{"compound": "HfSiC₂", "space_group": "P-4m2, #115", "system": "Liᵢ⁰, 32-atom simulation cell, with respect to the elemental phases", "method": "SevenNet-0+D3(BJ) (machine-learned potential)", "remark": "doubtful: it relaxed to a cell whose proportions differ from the given one's by over 8%", "E_f [eV]": -0.09}
{"compound": "Ba0.631Sr0.369O", "space_group": "Fm-3m", "system": "random alloy", "method": "r²SCAN", "mean separation between nearest-neighbor barium and oxygen atoms [angstrom]": 2.74, "mean separation between nearest-neighbor strontium and oxygen atoms [angstrom]": 2.64}
{"compound": "PdNi₂Rb₂S₄", "space_group": "Fmmm, #69", "method": "HSE", "theoretical smallest valence-to-conduction band separation at the same k-point [eV]": 2.43, "theoretical electronic band gap E_g with SOC included [eV]": 2.13}
{"compound": "Zn₃Ag₆Au₂Cd", "space_group": "C2/m, #12", "method": "GGA-PBEsol", "average volume per atom [Å3/atom]": 16.3}
{"compound": "GaCr₃N", "space_group": "P-4m2, #115", "method": "r²SCAN", "N 2p orbital occupancy per atom": 4.3, "mean energy of the filled nitrogen 2p states measured from the Fermi level [eV]": -5.87}
{"compound": "C-type Lu₂Si₂O₇", "system": "P_Si, growth conditions giving the lowest defect formation energy", "method": "r²SCAN with HSE06 band edges", "defect formation energy ΔH_D,q (q = +1, E_F = E_V) [eV]": -3.15, "defect formation energy ΔH_D,q (q = -1, E_F = E_V) [eV]": 7.42}
{"compound": "CaMnAl4SiO3(PO4)3(OH)5", "space_group": "C2/m", "method": "r²SCAN+U", "Mn 3d orbital occupancy per atom": 5.2, "occupied Mn 3d band center relative to the valence band maximum [eV]": -2.01, "Al 3p orbital occupancy per atom": 0.7, "occupied Al 3p band center relative to the valence band maximum [eV]": -5.78, "H 1s orbital occupancy per atom": 0.3, "occupied H 1s band center relative to the valence band maximum [eV]": -7.13}
{"compound": "SrYAu", "space_group": "P4/nmm", "method": "r²SCAN", "average QTAIM atomic volume of Sr [Å3]": 25.2, "average QTAIM atomic volume of Y [Å3]": 19.5, "average QTAIM atomic volume of Au [Å3]": 52.0}
{"compound": "AlCuCoSc", "space_group": "F-43m, #216", "method": "r²SCAN", "average volume per atom [Å3/atom]": 14.3}
{"compound": "Mn₂Ta₄N", "space_group": "Fd-3m, #227", "method": "r²SCAN", "average volume per atom [Å3/atom]": 14.2}
{"compound": "BiPd₂Mg", "space_group": "P4/mmm, #123", "method": "r²SCAN", "Drude plasma energy ħΩ_p [eV]": 5.45, "rms band velocity at the Fermi level [×10⁵ m/s]": 7.70, "resistivity–mean free path product (ρλ) [×10⁻¹⁶ Ω m²]": 13.5, "lowest Drude plasma frequency [eV]": 5.07, "ħω_p (max) [eV]": 5.63, "best-axis ρλ [×10⁻¹⁶ Ω m²]": 13.1}
{"compound": "BiAlTeO6", "space_group": "P-31c", "method": "r²SCAN", "elastic tensor component C11 [GPa]": 301, "elastic tensor component C12 [GPa]": 122, "elastic tensor component C13 [GPa]": 97.7, "elastic tensor component C33 [GPa]": 200, "elastic tensor component C44 [GPa]": 79.8, "elastic tensor component C15 [GPa]": 28.9}
{"compound": "La₅Si₃O", "space_group": "I4/mcm, #140", "method": "r²SCAN", "net magnetic moment μ [μ_B/atom]": 0.11}
{"compound": "HfKS₂F", "space_group": "P2₁/m, #11", "system": "N_S, 2e position (0.68, 0.25, 0.97), grown under conditions most conducive to this defect", "method": "r²SCAN with HSE06 band edges", "remark": "further charges may be stable", "defect formation energy ΔH_D,q (q = 0, E_F = E_V) [eV]": 2.16, "defect formation energy ΔH_D,q (q = -1, E_F = E_V) [eV]": 2.75}
{"compound": "Co2B", "space_group": "I4/mcm", "system": "(100) surface, 9.8 Å film", "method": "GGA-PBEsol", "surface energy σ [J m-2]": 3.63}
{"compound": "AuSc₂Si", "space_group": "Amm2, #38", "method": "r²SCAN", "mean imaginary dielectric constant ε₂ due to interband transitions at wavelengths of 800 to 2500 nm": 26}